## HgAu2SiTe4 [I-42m, tetragonal]
DFT (r2SCAN) results
unit cell volume (16 atoms): 494.8 Å³

## Zr2SrBaO6 [P4/mmm, tetragonal]
DFT (PBE) results
unit cell volume: 148.7 Å³
number of formula units Z: 1

## Ga2NiSe4 [I-42m, tetragonal]
hybrid DFT (HSE06) results
unit cell volume (Z = 2): 341.1 Å³

## HfMnSi [I4/mmm]
DFT (r2SCAN) results
unit cell volume: 185.0 Å³
number of atoms in the cell: 12

## Ca2Pd7In12 [P-6]
DFT (r2SCAN) results
unit cell volume: 444.8 Å³
number of atoms in the cell: 21

## Zr2Co [I4/mcm]
RPBE results
unit cell volume: 227.0 Å³
number of atoms in the cell: 12

## Fe2Na3S4 [Cmmm, orthorhombic]
DFT (PBEsol) results
unit cell volume (Z = 2): 368.5 Å³

## Cu2Co3 [C2/m, monoclinic]
MACE-MPA-0 (machine-learned potential) results
unit cell volume (10 atoms): 113.5 Å³

## Ti6ZnN4 [P6_3/mmc, hexagonal]
DFT (r2SCAN) results
unit cell volume: 253.9 Å³
number of formula units Z: 2

## Pd3PtGe4 [Pm, monoclinic]
DFT (PBEsol) results
unit cell volume (Z = 1): 127.5 Å³
volume per atom: 15.94 Å³

## yttrium dialuminide [P6_3/mmc, hexagonal]
DFT (r2SCAN) results
unit cell volume (24 atoms): 484.6 Å³

## scheelite-type barium molybdate [I4_1/a, tetragonal]
DFT (PBEsol) results
unit cell volume (Z = 4): 392.1 Å³

## Ta3TiN6 [C2/m, monoclinic]
DFT (r2SCAN) results
unit cell volume (20 atoms): 238.0 Å³
volume per atom: 11.90 Å³

## Ag2HgBr2I2 [P1]
r2SCAN-L results
unit cell volume (Z = 1): 246.9 Å³

## Sn2Li3 [P2_1/m, monoclinic]
DFT (r2SCAN) results
unit cell volume: 198.6 Å³
number of formula units Z: 2

## In3AlPAsSb2 [Amm2, orthorhombic]
OFR2 results
unit cell volume: 463.5 Å³
number of formula units Z: 2

## Mo2AuRbF6 [Fm-3m, cubic]
r2SCAN+U results
unit cell volume (40 atoms): 621.6 Å³
volume per atom: 15.54 Å³

## AuBa [Pm-3m, cubic]
DFT (PBE) results
unit cell volume (2 atoms): 64.92 Å³

## Yb3Ni7B2 [P63/mmc]
DFT (r2SCAN) results
unit cell volume (Z = 2): 308.4 Å³

## AlBP2 [P-4m2]
DFT (PBEsol) results
unit cell volume: 62.81 Å³
number of atoms in the cell: 4

## HfTiPd2W2 [Imm2]
PET-OMat-S (machine-learned potential) results
unit cell volume: 207.7 Å³
number of formula units Z: 2

## Ag2As2S3TeSe2 [Cm, monoclinic]
PET-OMAD-S (machine-learned potential) results
unit cell volume: 503.7 Å³
number of formula units Z: 2

## InGaN2 [Pmc21]
SevenNet-0 (machine-learned potential) results
unit cell volume: 110.1 Å³
number of atoms in the cell: 8

## As2Se3 [R-3m]
DFT (LDA) results
unit cell volume (hexagonal axes): 326.4 Å³
number of formula units Z: 3

## MnSi2Bi [C2/m, monoclinic]
r2SCAN+rVV10 results
unit cell volume: 2789 Å³
number of atoms in the cell: 160

## hafnium monoxide [P-62m, hexagonal]
DFT (LDA) results
unit cell volume: 71.08 Å³
number of atoms in the cell: 6

## LiClF2 [R-3m, rhombohedral]
DFT (PBEsol) results
unit cell volume (hexagonal axes, Z = 3): 161.7 Å³

## Cd2MgS2Se [I-4m2, tetragonal]
DFT (PBEsol) results
unit cell volume: 301.3 Å³
number of formula units Z: 2

## fluornatrocoulsellite (AlMg3CaNa3F14)
DFT (r2SCAN) results
unit cell volume (hexagonal axes): 776.8 Å³
number of formula units Z: 3

## WMn3Co4P4 [Pm]
SevenNet-0 (machine-learned potential) results
unit cell volume (12 atoms): 138.4 Å³

## IrSr2H5 [I4mm, tetragonal]
DFT (LDA) results
unit cell volume (16 atoms): 209.0 Å³

## ordered Sn0.5Si0.5O2 [Pmn2_1, orthorhombic]
rigid-ion Morse (force field) results
unit cell volume (12 atoms): 121.5 Å³
volume per atom: 10.13 Å³